Computed values

CuZnAuF$_6$ (space group C2/c, #15) by r2SCAN -> CBM effective mass 7.90 m0
SrPb2O2Te (space group P21/m) by r2SCAN+rVV10 -> CBM effective mass 0.52 m0
ordered Na$_{0.5}$Li$_{0.5}$TaS$_2$ (space group P-3m1, #164) by mBEEF -> CBM effective mass 0.56 m0
LiAg$_2$TaSe$_4$ (space group I-4, #82), -4.5% strain along [100], no Poisson relaxation by PBEsol (remark: doubtful) -> CBM effective mass 0.74 m0
TlSrSeI (space group R3m, #160) by r2SCAN+rVV10 -> CBM effective mass 1.80 m0
Li$_3$PuS$_3$ (space group R-3, #148) by r2SCAN -> CBM effective mass 13.00 m0
HfO$_3$ (space group Cmcm, #63) by N12 -> CBM effective mass 1.05 m0
1T-Sc$_2$CCl$_2$ by PBEsol+U+SOC -> CBM effective mass 0.52 m0